CuGaSeS (space group I2<sub>1</sub>2<sub>1</sub>2<sub>1</sub>, orthorhombic) by HSE06 + SOC -> carrier concentration n = p in the undoped material at 900 K 6.5e+14 per cm³
ZnGa<sub>2</sub>Se<sub>4</sub> (space group P-42m, tetragonal) by r2SCAN + SOC -> carrier concentration n = p in the undoped material at 900 K 2.3e+15 per cm³